{"compound": "Mn2SeTe", "space_group": "P-6m2", "method": "PW91", "total spin moment [μB/formula unit]": 0.00}